Simulation summary

AlBi₂MgO₆ (P2₁/c) by r2SCAN => mean Bader basin volume V_Bader of Bi 15.6 Å³, mean Bader basin volume V_Bader of Mg 4.5 Å³, mean Bader basin volume V_Bader of Al 3.2 Å³, mean Bader basin volume V_Bader of O 12.5 Å³
Rh2AsO6 (Pnnm) by r2SCAN => mean Bader basin volume V_Bader of Rh 11.3 Å³, mean Bader basin volume V_Bader of As 6.2 Å³, mean Bader basin volume V_Bader of O 10.8 Å³
HfNi₂Zn (P6₃/mmc) by r2SCAN => mean Bader basin volume V_Bader of Hf 13.7 Å³, mean Bader basin volume V_Bader of Ni 14.5 Å³, mean Bader basin volume V_Bader of Zn 13.3 Å³
C₃H₉ClN₄O₇ (P-1) by r2SCAN+rVV10 => mean Bader basin volume V_Bader of C 7.0 Å³, mean Bader basin volume V_Bader of H 3.7 Å³, mean Bader basin volume V_Bader of O 15.6 Å³, mean Bader basin volume V_Bader of N 7.8 Å³, mean Bader basin volume V_Bader of Cl 31.3 Å³
Ca₂PtSn (P2₁/m) by r2SCAN => mean Bader basin volume V_Bader of Ca 15.7 Å³, mean Bader basin volume V_Bader of Pt 38.3 Å³, mean Bader basin volume V_Bader of Sn 39.6 Å³
Au₇Ga₅Y (Imm2) by r2SCAN => mean Bader basin volume V_Bader of Y 15.1 Å³, mean Bader basin volume V_Bader of Au 21.8 Å³, mean Bader basin volume V_Bader of Ga 12.9 Å³
Ca₂MnN₄W (Pmn2₁) by r2SCAN => mean Bader basin volume V_Bader of Ca 13.1 Å³, mean Bader basin volume V_Bader of Mn 13.0 Å³, mean Bader basin volume V_Bader of W 12.7 Å³, mean Bader basin volume V_Bader of N 17.6 Å³
Tb3Au3Ga8 (Immm) by r2SCAN => mean Bader basin volume V_Bader of Tb 17.6 Å³, mean Bader basin volume V_Bader of Au 22.2 Å³, mean Bader basin volume V_Bader of Ga 17.8 Å³
C₂₄H₂₆N₄O₁₄Zn (P-1) by r2SCAN+rVV10 => mean Bader basin volume V_Bader of N 8.2 Å³, mean Bader basin volume V_Bader of H 4.6 Å³, mean Bader basin volume V_Bader of Zn 8.8 Å³, mean Bader basin volume V_Bader of C 9.8 Å³, mean Bader basin volume V_Bader of O 16.5 Å³
Co₂CuMnN (P4/mmm) by r2SCAN => mean Bader basin volume V_Bader of Mn 10.2 Å³, mean Bader basin volume V_Bader of Co 10.9 Å³, mean Bader basin volume V_Bader of Cu 13.8 Å³, mean Bader basin volume V_Bader of N 8.2 Å³
CuC₁₀N₃H₉Cl₂ (C2) by r2SCAN+rVV10 => mean Bader basin volume V_Bader of Cu 12.4 Å³, mean Bader basin volume V_Bader of C 9.8 Å³, mean Bader basin volume V_Bader of N 12.5 Å³, mean Bader basin volume V_Bader of H 5.8 Å³, mean Bader basin volume V_Bader of Cl 33.0 Å³
In₄PtY (Cmcm) by r2SCAN => mean Bader basin volume V_Bader of Y 17.9 Å³, mean Bader basin volume V_Bader of Pt 25.4 Å³, mean Bader basin volume V_Bader of In 23.7 Å³
ordered HfTa₀.₅Nb₀.₅Ge (Immm) by r2SCAN => mean Bader basin volume V_Bader of Hf 15.7 Å³, mean Bader basin volume V_Bader of Ta 17.0 Å³, mean Bader basin volume V_Bader of Nb 16.0 Å³, mean Bader basin volume V_Bader of Ge 22.5 Å³
GeI₅LiRb₂ (Cmc2₁) by r2SCAN+rVV10 => mean Bader basin volume V_Bader of Rb 29.3 Å³, mean Bader basin volume V_Bader of Li 4.1 Å³, mean Bader basin volume V_Bader of Ge 20.3 Å³, mean Bader basin volume V_Bader of I 53.0 Å³
AgGaO₅S (C2/c) by r2SCAN => mean Bader basin volume V_Bader of Ag 17.5 Å³, mean Bader basin volume V_Bader of Ga 7.7 Å³, mean Bader basin volume V_Bader of S 3.4 Å³, mean Bader basin volume V_Bader of O 12.9 Å³
C₁₀H₁₂MnN₂O₆ (C2/c) by r2SCAN+rVV10 => mean Bader basin volume V_Bader of N 12.7 Å³, mean Bader basin volume V_Bader of H 5.2 Å³, mean Bader basin volume V_Bader of Mn 9.9 Å³, mean Bader basin volume V_Bader of C 6.7 Å³, mean Bader basin volume V_Bader of O 15.3 Å³